Calculated properties

Q: What does r²SCAN give for Cr2Ni5Ir2 (P-1)?
A: The N(EF) is 0.99 per eV per atom.

Q: What does r²SCAN give for Rh2MnSi (P4/mmm)?
A: The N(EF) is 0.19 per eV per atom.

Task: estimate the r²SCAN result for Mo7Cr (R-3m).
Answer: N(EF) 0.41 per eV per atom

Task: estimate the r²SCAN result for Tm3Ir (Pnma).
Answer: N(EF) 0.73 per eV per atom